Calculated properties

* Ni3Sb (Pm-3m): PBEsol+DMFT electronic specific heat coefficient 16.124 mJ/(mol K²)
* Rb6SnF12 (R-3): DFT-r2SCAN E_above_hull 69 meV/atom, cohesion energy 3.56 eV atom⁻¹, total density of states (TDOS) at EF 0.76 per eV per atom, unrenormalised electronic heat capacity coefficient 34.0 mJ/(mol K²), crystallographic density Dx 3.41 g/cm^3, heat of formation with spin-orbit effects included -2.599 eV atom⁻¹
* Ta7Cr6 (R-3m): DFT-r2SCAN E_above_hull 84 meV/atom, cohesion energy 5.82 eV atom⁻¹, total density of states (TDOS) at EF 0.84 per eV per atom, unrenormalised electronic heat capacity coefficient 25.9 mJ/(mol K²), crystallographic density Dx 13.23 g/cm^3, heat of formation with spin-orbit effects included 0.072 eV atom⁻¹
* Zr5GaBi (Pm): PET-OMat, harmonic, on a structure that the potential relaxed and DFT didn't edge ratio ν_high/ν_low of the lowest-lying vibrational band gap predicted by an ML potential (1 for a gapless spectrum) 1.03, vibrational zero-point energy calculated with a machine learning force field 26.2 meV/atom, MLIP vibrational entropy S_vib at 298 K 259.7 J/(mol K)